Crystal  Symmetry  Method  Remark  Result
ThSi2-type BaGe2  -  MACE-MPA-0 (machine-learned potential)  -  unit cell volume 346.4 Å³; number of atoms in the cell 12; volume per atom 28.87 Å³
Ta2CrIr  #123  DFT-r2SCAN  -  unit cell volume 61.39 Å³; number of formula units Z 1; volume per atom 15.35 Å³
VO(PO4)  #14  DFT-r2SCAN  -  unit cell volume 326.8 Å³; number of formula units Z 4
MoZrSnSe6  #146  r²SCAN+rVV10  -  unit cell volume (hexagonal axes) 667.0 Å³; number of atoms in the cell 27; volume per atom 24.70 Å³
Mo2Te3Se  Pm  r²SCAN+rVV10  -  unit cell volume 151.1 Å³; number of formula units Z 1; volume per atom 25.19 Å³
BaGeO3  #155  DFT-PBE  doubtful  unit cell volume (hexagonal axes, Z = 6) 437.0 Å³; volume per atom 14.57 Å³
BaYSb  #129  WC  -  unit cell volume 209.3 Å³; number of formula units Z 2
Ce2Lu10Pt3Al2Sn7O42  #164  DFT-r2SCAN  -  unit cell volume (Z = 1) 795.3 Å³
Tl2Cu3O4  #139  rev-vdW-DF2  -  unit cell volume (18 atoms) 309.1 Å³; volume per atom 17.17 Å³
MgO  Fm-3m  DFT-PBE  -  unit cell volume 76.96 Å³; number of formula units Z 4; volume per atom 9.620 Å³
LaAgO2  #194  DFT-PBE  -  unit cell volume 157.9 Å³; number of atoms in the cell 8
tetragonal KO2  #139  DFT-PBE  -  unit cell volume 106.3 Å³; number of atoms in the cell 6